DFT (PBEsol) gives Hf₅Ga₂C₃ (R3̄m, #166) (pressurized to 8 GPa) a minimum optical phonon frequency ω_min at the Γ point (imaginary modes negative) of 52.03 cm-1.
DFT (PBEsol) gives AcBr₂I (Cmcm, #63) (under uniaxial strain of +3% in the [010] direction) a minimum optical phonon frequency ω_min at the Γ point (imaginary modes negative) of 40.15 cm-1, an orientationally averaged electronic relative permittivity εr,∞ of 4.837 and a static refractive index n(0) averaged over directions of 2.199.
MEAM (force field) predicts that MnFe₂Ni (I4/mmm, #139) has a minimum optical phonon frequency ω_min at the Γ point (imaginary modes negative) of 169.8 cm-1.
r²SCAN+D3(BJ) gives GaBrI₂ (C2/m, #12) (pressurized to 1.5 GPa) a minimum optical phonon frequency ω_min at the Γ point (imaginary modes negative) of 31.06 cm-1.
GAM predicts that InGa₃AsBi₃ (Amm2, #38) (+1% (001) biaxial strain) has a minimum optical phonon frequency ω_min at the Γ point (imaginary modes negative) of 28.73 cm-1.
r2SCAN meta-GGA gives SrAu₂Si₂ (I4/mmm, #139) (in the unit cell of LaAu₂Si₂) a minimum optical phonon frequency ω_min at the Γ point (imaginary modes negative) of 51.79 cm-1.
HISS gives FeSi2 (P4/mmm) (-1.6% biaxial strain in the (001) plane) a minimum optical phonon frequency ω_min at the Γ point (imaginary modes negative) of 249.9 cm-1.
r2SCAN meta-GGA predicts that chalcopyrite ZnGeAs2 (I-42d) (-3% uniaxial strain along [100]) has a minimum optical phonon frequency ω_min at the Γ point (imaginary modes negative) of 73.53 cm-1.
DFT (PBEsol) predicts that Na₅PS (P4/mmm, #123) has a minimum optical phonon frequency ω_min at the Γ point (imaginary modes negative) of 87.42 cm-1.
PET-OMat-S+D3(BJ) (machine-learned potential) predicts that HfS₃ (P2₁/m, #11) has a minimum optical phonon frequency ω_min at the Γ point (imaginary modes negative) of 66.20 cm-1.
DFT (PBEsol) predicts that WZrO4 (Imm2) has a minimum optical phonon frequency ω_min at the Γ point (imaginary modes negative) of 36.83 cm-1.
HSE06 hybrid DFT predicts that Ni₂BiPO₇ (Cm, #8) (in the unit cell of Ni₂VPO₇) has a minimum optical phonon frequency ω_min at the Γ point (imaginary modes negative) of 65.45 cm-1.